| Crystal | Symmetry | Case | Method | Result |
|---|---|---|---|---|
| Sr₂Au₅Ge | I4mm | - | r2SCAN meta-GGA | CIELAB lightness L* 80; colour parameter a* 5; b* (CIELAB color) -4; C* (CIELAB color) 6 |
| NpRu2Si2 | I4/mmm | (100) surface, 4.1 Å film | DFT-LDA | total magnetic moment per atom 0.7 μB per atom |
| NaB₁₅ | I2₁2₁2₁ | - | r2SCAN shifted to the HSE06 gap | computed absorption onset relative to the band gap 0.76 eV; photon energy hν at the 10 per micron onset of direct absorption 3.15 eV; α_direct at λ = 589 nm 0.00 per μm; limiting efficiency of a 0.5-micrometre-thick solar cell based on the direct absorption spectrum 4.6 % |
| LaRhAl₄Si₂ | P4/mmm | - | GGA-PBEsol | volume per atom 18 Å³/atom |